Calculated properties

C$_{18}$H$_{10}$Cl$_2$O$_2$S$_2$ in P2$_1$/c; rVV10; volume of the unit cell (Z = 2) 744.7 Å³; volume per atom 10.95 Å³
NiTaB in Pnma; PBE; volume of the unit cell 132.6 Å³; number of atoms in the cell 12; volume per atom 11.05 Å³
InZrHf$_2$B$_4$ in P3m1; r²SCAN; volume of the unit cell 104.4 Å³; number of formula units Z 1
Zr$_3$Ge in I$\bar{4}$; r²SCAN; volume of the unit cell (Z = 8) 677.1 Å³
TiNb5N6 in Cmmm; r²SCAN; volume of the unit cell 253.3 Å³; number of atoms in the cell 24
CoNb$_2$TiHf$_3$Sb$_2$ in Amm2; r²SCAN; volume of the unit cell (18 atoms) 343.7 Å³
SnV$_3$O$_8$ in Immm; AM05; volume of the unit cell 249.2 Å³; number of atoms in the cell 24
CuAu-ordered Ga$_{0.5}$Al$_{0.5}$N; PBE+D3; volume of the unit cell (4 atoms) 44.06 Å³
rock-salt lead selenide in Fm$\bar{3}$m; CHGNet 0.3.0 (machine-learned potential); volume of the unit cell 240.4 Å³; number of formula units Z 4; volume per atom 30.05 Å³
ZnWO4 in P2/c; PBE+D3; volume of the unit cell (12 atoms) 133.7 Å³
BTO in C2/m; SevenNet-0 (machine-learned potential); volume of the unit cell 340.5 Å³; number of atoms in the cell 20
Ge3SnS2Te2 in P4/mmm; r²SCAN; volume of the unit cell 199.7 Å³; number of formula units Z 1; volume per atom 24.96 Å³
Bi$_3$O$_4$Cl in P4/mmm; r2SCAN+D4; volume of the unit cell 138.2 Å³; number of formula units Z 1
PdP$_4$F$_{12}$ in I$\bar{4}$3m; r2SCAN+rVV10; volume of the unit cell 523.6 Å³; number of atoms in the cell 34
alpha-CsCl in Pm-3m; PBE+D3(BJ); volume of the unit cell 70.49 Å³; number of formula units Z 1
digallium pentatelluride in C2/m; PET-OMAD-S+D3(BJ) (machine-learned potential); volume of the unit cell (Z = 2) 392.8 Å³; volume per atom 28.06 Å³